DFT results

## MoN(10-10) (P63mc) on a BiOF(001) (P4/nmm) substrate
r²SCAN+rVV10 results
shortest distance across: 2.18 Å